Computed values

Formula, Space group, Method, Result
BiNbCu2O6, "R-3, rhombohedral", SevenNet-l3i5 (machine-learned potential), "unit cell volume (hexagonal axes, Z = 3) 392.0 Å³"
Rb2Br3ClF2, "I4mm, tetragonal", DFT (r2SCAN), volume of the unit cell (16 atoms) 468.8 Å³; volume per atom 29.30 Å³
Ru4AlTaTi2, "P4/mmm, tetragonal", PET-OMat-S (machine-learned potential), conventional cell volume 117.9 Å³; number of formula units Z 1
CuPdTi2, "Pmm2, orthorhombic", DFT-PBEsol, unit-cell volume 57.77 Å³; number of formula units Z 1; volume per atom 14.44 Å³
greenockite (CdS), -, DFT-PBEsol, volume of the conventional unit cell 98.82 Å³; number of atoms in the cell 4; volume per atom 24.71 Å³
PdAg3Au3In5, P3m1, DFT-PBEsol, unit cell volume 253.3 Å³; number of formula units Z 1
RbNaH2, P4/mmm, PET-OMAD-S (machine-learned potential), volume of the conventional unit cell 83.41 Å³; number of formula units Z 1; volume per atom 20.85 Å³
Bi2Mg4O, "I4/mmm, tetragonal", mBEEF, cell volume (14 atoms) 281.0 Å³; volume per atom 20.07 Å³
Pd2GeIn, "C222, orthorhombic", SevenNet-l3i5 (machine-learned potential), cell volume V 140.7 Å³; number of atoms in the cell 8
cubic HfCaF6, -, DFT (r2SCAN), unit cell volume 615.4 Å³; number of atoms in the cell 32; volume per atom 19.23 Å³
BaH2, "Fm-3m, cubic", SCAN, unit-cell volume 255.7 Å³; number of atoms in the cell 12; volume per atom 21.31 Å³
Au5SbS4, "P-1, triclinic", r²SCAN+rVV10, volume of the conventional unit cell 459.0 Å³; number of formula units Z 2; volume per atom 22.95 Å³
Ni3YH, "P63/mmc, hexagonal", DFT (r2SCAN), cell volume V 117.0 Å³; number of atoms in the cell 10; volume per atom 11.70 Å³
CuCr3TiTe8, "R3m, rhombohedral", DFT-PBEsol, "volume of the conventional unit cell (hexagonal axes, 39 atoms) 956.4 Å³"
Ti3CaO7, "Pnma, orthorhombic", hybrid DFT (HSE06), volume of the conventional unit cell (Z = 4) 602.4 Å³; volume per atom 13.69 Å³
Nb2Zr2Si3Ge, "Pm, monoclinic", DFT-PBE, conventional cell volume 135.2 Å³; number of atoms in the cell 8
CaNi2GeP, I4mm, DFT (r2SCAN), cell volume 152.2 Å³; number of atoms in the cell 10
B2 FeCo, Pm-3m, SevenNet-0 (machine-learned potential), cell volume (2 atoms) 23.05 Å³; volume per atom 11.53 Å³
spinel Ti2LiO4, -, PBE+D3, cell volume V 584.6 Å³; number of atoms in the cell 56; volume per atom 10.44 Å³
HfSiC2, "R3m, rhombohedral", AM05, unit cell volume (hexagonal axes) 155.3 Å³; number of atoms in the cell 12
NbRh2, Cmmm, DFT (r2SCAN), cell volume (Z = 4) 179.0 Å³
Nb3B2, "P4/mbm, tetragonal", DFT (r2SCAN), cell volume V (10 atoms) 126.9 Å³
AgCaPO4, "Cmcm, orthorhombic", DFT (r2SCAN), unit cell volume (Z = 4) 359.8 Å³
Al5Ta4, "I4/mmm, tetragonal", SevenNet-l3i5 (machine-learned potential), volume of the conventional unit cell (Z = 2) 298.4 Å³; volume per atom 16.58 Å³